Calculated properties

crystal; symmetry; case; functional; result
Cs2IF; #166; -; r²SCAN; "density 4.28 g/cm³; energy above competing phases 81 meV/atom; cohesive energy 3.12 eV/atom"
Sn4Ge2Se3Te3; #10; P = 2 GPa; PBEsol; volume 26 Å³ per atom